DFT results

Calculations on LiNiPO4 [Cmcm] with r²SCAN+U yield a Curie Weiss temperature of -25 K. As measured, LiNiPO4 (orthorhombic, Pnma) has a Curie-Weiss temperature of -79 K.
Calculations on Ni2GaSeS2 [P1] (at 300 K) with DFT-r2SCAN yield a median free path (heat carriers) of 31 nm, a median speed (heat carriers) of 2.5 km/s and a median lifetime (heat carriers) of 13 ps.
Calculations on B1 indium monoselenide (+3% uniaxial strain along [001]) with rev-vdW-DF2 (remark: without LO-TO splitting) yield a highest zone-center phonon frequency of 109 cm-1. Experimentally, unstrained InSe (γ (3R), R3m) has a highest zone-centre phonon of 225 cm⁻¹ (single crystal, A1 nonpolar mode, Raman scattering).
Calculations on Y8Si3Te4S [R-3m] with r²SCAN+rVV10 yield a bulk modulus of 70 GPa.